| crystal | symmetry | case | theory | remark | result |
|---|---|---|---|---|---|
| Li2SrGeSe2S2 | Fmm2 | - | PET-OMAD-S (machine-learned potential) | - | softest optical mode frequency at q = 0 (negative if unstable) 76.82 cm-1 |
| alpha-gallium(III) nitride | - | pair made of gallium-site lithium and gallium-site manganese (Li_Ga–Mn_Ga) | DFT (r2SCAN) | - | binding energy of the complex ((Li_Ga-Mn_Ga)⁺¹ from Li_Ga⁰ + Mn_Ga⁺¹, > 0 is attractive) 1.47 eV; binding energy of the complex ((Li_Ga-Mn_Ga)⁰ from Li_Ga⁻¹ + Mn_Ga⁺¹, > 0 is attractive) 1.75 eV; binding energy of the complex ((Li_Ga-Mn_Ga)⁻¹ from Li_Ga⁻¹ + Mn_Ga⁰, > 0 is attractive) 1.36 eV; binding energy of the complex ((Li_Ga-Mn_Ga)⁻² from Li_Ga⁻² + Mn_Ga⁰, > 0 is attractive) 0.35 eV; binding energy of the complex ((Li_Ga-Mn_Ga)⁻³ from Li_Ga⁻² + Mn_Ga⁻¹, > 0 is attractive) -0.92 eV |
| ScSnTe | P4/nmm | - | hybrid DFT (HSE06) | - | calculated band gap including spin-orbit coupling 0.00 eV |
| Ir5MnZr6 | Cmmm, #65 | - | DFT (r2SCAN) | - | abs(m_spin) on Zr (SOC) 0.13 μB; abs(m_spin) on Mn (SOC) 3.25 μB |
| Ba2CaPuO6 | C2/m | - | DFT (r2SCAN) | - | electron DOS effective mass 18 m_0; electron effective density of states (Nc) at 300 K 2e+21 cm^-3; energy separation to the next conduction band of the same spin 0.00 eV; effective mass (holes) 5.7 m_0; density-of-states mass md* for holes 5.9 m_0; valence band effective density of states Nv at 300 K 3.6e+20 cm^-3 |
| PbGe3O8 | C2/m, #12 | - | MACE-MPA-0 (machine-learned potential) | without LO-TO splitting | highest phonon wavenumber at q = 0 (without LO–TO splitting) 705 cm-1 |
| ScInTeSe | R3m | - | r2SCAN+rVV10 shifted to the HSE06 gap | - | calculated onset energy in excess of the band gap Eg 1.60 eV; photon energy hν at the 10 per micron onset of direct absorption 2.33 eV; coefficient of direct absorption for 589 nm light 2.2 per μm; ideal solar cell efficiency η (thickness L = 0.5 μm, direct absorption) 0.8 % |
| In2Hf | Cmcm, #63 | - | DFT (r2SCAN) | - | real part of the dielectric function at 633 nm 5.2; imaginary permittivity ε″ at 633 nm 23 |
| RhIn/InGaAs2 (110) interface | - | - | DFT (r2SCAN) | - | interfacial energy 0.80 J/m2 |
| Tl2CsAsCl6 | R-3, #148 | - | r2SCAN+rVV10 | - | shortest As–Cl bond length 2.50 Å; shortest Tl–Cl bond length 3.15 Å; shortest Cs–Cl bond length 3.35 Å |
| cadmium(II) oxide | R3m, #160 | - | DFT (r2SCAN) | - | softest optical mode frequency at q = 0 (negative if unstable) 33.51 cm-1 |
| Hf5Na4O12 | P-3m1, #164 | - | DFT (r2SCAN) | - | mean atomic volume 13.9 Å³ per atom |
| K3AgC4N4 | R3c | - | r2SCAN+D3(BJ)-ATM | without LO-TO splitting | highest phonon wavenumber at q = 0 (without LO–TO splitting) 2156 cm-1 |
| PdO2F2 | P-1, #2 | - | rVV10 | - | formation energy -0.89 eV atom⁻¹ |
| Ga3In2NiY3 | P-62m, #189 | - | DFT (r2SCAN) | - | magnitude of the Ga quadrupole coupling constant 22.3 MHz; highest-frequency Ga NQR line 12.5 MHz |
| Al0.25Ga0.75As/GaAs(001) heterojunction with an interfacial Se_As defect | - | 0.78×10¹⁴ per cm² | DFT (r2SCAN) | - | interfacial segregation energy relative to bulk GaAs -0.03 eV; interfacial segregation energy relative to bulk Al0.25Ga0.75As 0.00 eV |